Cu2ZnSiTeSe3 [P1], temperature: 600, bands: hse06, carriers: electrons, doping: 19 / phonons at Γ and the response to a field (r²SCAN+rVV10) / total (electronic + ionic) dielectric constant passed to AMSET 11.0 / effective POP energy 30 meV
SrCaP2 [P-62m] / phonons at Γ and the response to a field (r²SCAN) / total (electronic + ionic) dielectric constant passed to AMSET 11.4 / effective POP energy 34 meV
InGa2Te3 [C2/m] / phonons at Γ and the response to a field (r²SCAN) / total (electronic + ionic) dielectric constant passed to AMSET 10.1 / effective POP energy 21 meV
CuGa5Te8 [P-42m] / phonons at Γ and the response to a field (r²SCAN+rVV10) / total (electronic + ionic) dielectric constant passed to AMSET 13.2 / effective POP energy 23 meV
InSbS3 [P21/m] / phonons at Γ and the response to a field (r²SCAN+rVV10) / total (electronic + ionic) dielectric constant passed to AMSET 65.6 / effective POP energy 29 meV